{"compound": "K3TcO2(CN)4", "space_group": "P-1", "method": "DFT-r2SCAN", "11 component of the elastic stiffness tensor in Voigt notation [GPa]": 31.2, "12 component of the elastic stiffness tensor in Voigt notation [GPa]": 18.9, "13 component of the elastic stiffness tensor in Voigt notation [GPa]": 12.3, "22 component of the elastic stiffness tensor in Voigt notation [GPa]": 39.2, "23 component of the elastic stiffness tensor in Voigt notation [GPa]": 19.9, "33 component of the elastic stiffness tensor in Voigt notation [GPa]": 31.6}
{"compound": "ScPd6Si4", "space_group": "P-6m2", "method": "DFT-r2SCAN", "11 component of the elastic stiffness tensor in Voigt notation [GPa]": 245, "12 component of the elastic stiffness tensor in Voigt notation [GPa]": 130, "13 component of the elastic stiffness tensor in Voigt notation [GPa]": 155, "33 component of the elastic stiffness tensor in Voigt notation [GPa]": 215, "44 component of the elastic stiffness tensor in Voigt notation [GPa]": 71.8}
{"compound": "LaNbO4", "space_group": "I41/a", "method": "DFT-r2SCAN", "remark": "elastically unstable", "11 component of the elastic stiffness tensor in Voigt notation [GPa]": 194, "12 component of the elastic stiffness tensor in Voigt notation [GPa]": 121, "13 component of the elastic stiffness tensor in Voigt notation [GPa]": 72.6, "33 component of the elastic stiffness tensor in Voigt notation [GPa]": 165, "44 component of the elastic stiffness tensor in Voigt notation [GPa]": 36.3, "66 component of the elastic stiffness tensor in Voigt notation [GPa]": 37.3}
{"compound": "PtAg4Au3", "space_group": "C2/m", "method": "DFT-r2SCAN", "11 component of the elastic stiffness tensor in Voigt notation [GPa]": 199, "12 component of the elastic stiffness tensor in Voigt notation [GPa]": 111, "13 component of the elastic stiffness tensor in Voigt notation [GPa]": 102, "22 component of the elastic stiffness tensor in Voigt notation [GPa]": 164, "23 component of the elastic stiffness tensor in Voigt notation [GPa]": 138, "33 component of the elastic stiffness tensor in Voigt notation [GPa]": 185}
{"compound": "Zr3IBr7", "space_group": "P3m1", "method": "r2SCAN+rVV10", "11 component of the elastic stiffness tensor in Voigt notation [GPa]": 70.7, "12 component of the elastic stiffness tensor in Voigt notation [GPa]": 19.7, "13 component of the elastic stiffness tensor in Voigt notation [GPa]": 4.3, "33 component of the elastic stiffness tensor in Voigt notation [GPa]": 20.4, "44 component of the elastic stiffness tensor in Voigt notation [GPa]": 4.2, "14 component of the elastic stiffness tensor in Voigt notation [GPa]": 0.1}
{"compound": "CaLaMnNbO6", "space_group": "Pc", "method": "r2SCAN+U", "11 component of the elastic stiffness tensor in Voigt notation [GPa]": 243, "12 component of the elastic stiffness tensor in Voigt notation [GPa]": 111, "13 component of the elastic stiffness tensor in Voigt notation [GPa]": 108, "22 component of the elastic stiffness tensor in Voigt notation [GPa]": 229, "23 component of the elastic stiffness tensor in Voigt notation [GPa]": 110, "33 component of the elastic stiffness tensor in Voigt notation [GPa]": 220}
{"compound": "KSb2O4(PO4)", "space_group": "C2/c", "method": "DFT-r2SCAN", "46 component of the elastic stiffness tensor in Voigt notation [GPa]": 0.5}
{"compound": "C22H16F6O2S2", "space_group": "P-1", "method": "r2SCAN+rVV10", "11 component of the elastic stiffness tensor in Voigt notation [GPa]": 19.4, "12 component of the elastic stiffness tensor in Voigt notation [GPa]": 9.4, "13 component of the elastic stiffness tensor in Voigt notation [GPa]": 11.3, "22 component of the elastic stiffness tensor in Voigt notation [GPa]": 13.8, "23 component of the elastic stiffness tensor in Voigt notation [GPa]": 9.4, "33 component of the elastic stiffness tensor in Voigt notation [GPa]": 17.4}
{"compound": "LaY3V4O16", "space_group": "C222", "method": "DFT-r2SCAN", "44 component of the elastic stiffness tensor in Voigt notation [GPa]": 94.9, "55 component of the elastic stiffness tensor in Voigt notation [GPa]": 45.3, "66 component of the elastic stiffness tensor in Voigt notation [GPa]": 45.4}
{"compound": "BaLaPt2Zn2", "space_group": "P-3m1", "method": "DFT-r2SCAN", "11 component of the elastic stiffness tensor in Voigt notation [GPa]": 102, "12 component of the elastic stiffness tensor in Voigt notation [GPa]": 84.4, "13 component of the elastic stiffness tensor in Voigt notation [GPa]": 49.3, "33 component of the elastic stiffness tensor in Voigt notation [GPa]": 72.8, "44 component of the elastic stiffness tensor in Voigt notation [GPa]": 17.4, "14 component of the elastic stiffness tensor in Voigt notation [GPa]": 1.7}
{"compound": "CaLa2Sn2", "space_group": "P4/mbm", "method": "DFT-r2SCAN", "11 component of the elastic stiffness tensor in Voigt notation [GPa]": 90.9, "12 component of the elastic stiffness tensor in Voigt notation [GPa]": 30.5, "13 component of the elastic stiffness tensor in Voigt notation [GPa]": 32.2, "33 component of the elastic stiffness tensor in Voigt notation [GPa]": 89.7, "44 component of the elastic stiffness tensor in Voigt notation [GPa]": 44.8, "66 component of the elastic stiffness tensor in Voigt notation [GPa]": 40.8}
{"compound": "La4GeSb2Te", "space_group": "P2/m", "method": "r2SCAN+rVV10", "11 component of the elastic stiffness tensor in Voigt notation [GPa]": 102, "12 component of the elastic stiffness tensor in Voigt notation [GPa]": 30.9, "13 component of the elastic stiffness tensor in Voigt notation [GPa]": 43.1, "22 component of the elastic stiffness tensor in Voigt notation [GPa]": 97.4, "23 component of the elastic stiffness tensor in Voigt notation [GPa]": 44.4, "33 component of the elastic stiffness tensor in Voigt notation [GPa]": 85.9}
{"compound": "MgNb5O8", "space_group": "P4/m", "method": "DFT-r2SCAN", "remark": "elastically unstable", "16 component of the elastic stiffness tensor in Voigt notation [GPa]": -14.5}
{"compound": "MnN2F4", "space_group": "C2/m", "method": "r2SCAN+U+rVV10", "46 component of the elastic stiffness tensor in Voigt notation [GPa]": -0.3}
{"compound": "Ca2Ti6O11N2", "space_group": "Cm", "method": "DFT-r2SCAN", "46 component of the elastic stiffness tensor in Voigt notation [GPa]": 13.4}
{"compound": "Ag2F3", "space_group": "C2/c", "method": "DFT-r2SCAN", "46 component of the elastic stiffness tensor in Voigt notation [GPa]": -1.7}